DFT results

Q: What does vdW-DF3-opt2 give for AgTaO3 (No. 161)?
A: The volume of the conventional unit cell (hexagonal axes, Z = 6) is 364.5 Å³ and the volume per atom is 12.15 Å³.

Task: estimate the PET-OMAD-S (machine-learned potential) result for Sr2PdAg (No. 123).
Answer: unit cell volume 105.1 Å³, number of formula units Z 1 and volume per atom 26.28 Å³

Task: estimate the r²SCAN+rVV10 result for Sn4Te3S (No. 31).
Answer: cell volume 494.2 Å³ and number of formula units Z 2

Task: estimate the DFT (PBEsol) result for Pd3Cu (No. 221).
Answer: unit cell volume (Z = 1) 55.28 Å³

Q: What does PET-OMAD-S (machine-learned potential) give for RuSe2 (Pa-3)?
A: The unit cell volume (12 atoms) is 206.8 Å³.

Task: estimate the HSE06 hybrid DFT result for MgMnNi4Au2N2 (No. 139) (remark: not the ground state; doubtful).
Answer: volume of the unit cell 241.4 Å³, number of atoms in the cell 20 and volume per atom 12.07 Å³

Q: What does DFT (PBEsol) give for LiTaNCl (No. 187)?
A: The cell volume V (Z = 2) is 105.6 Å³.

Task: estimate the r²SCAN+rVV10 result for Ca2SbAt (No. 166).
Answer: unit-cell volume (hexagonal axes) 424.6 Å³ and number of atoms in the cell 12

Task: estimate the PET-OMat-S (machine-learned potential) result for Ru6Co6Cu3Ni (No. 42).
Answer: unit cell volume 784.7 Å³, number of atoms in the cell 64 and volume per atom 12.26 Å³

Task: estimate the GFN1-xTB (tight binding) result for beta-W.
Answer: unit-cell volume (8 atoms) 141.7 Å³

Q: What does DFT (PBE) give for spinel MgAl2S4?
A: The volume of the unit cell (Z = 8) is 1075 Å³.

Task: estimate the r²SCAN+rVV10 result for KNaBr2 (No. 166).
Answer: unit cell volume (hexagonal axes, 12 atoms) 360.7 Å³